Simulation summary

## Ni3In (Pm-3m), +2.4% uniaxial strain along [001], other dimensions held
HSE results
lowest optical-branch frequency at the BZ center (negative for an imaginary mode): 136.9 cm-1

## TiAl3(001) grown on PbS(100)
r²SCAN+rVV10 results
minimum interfacial distance: 2.38 Å
interface dipole Δ: 0.37 eV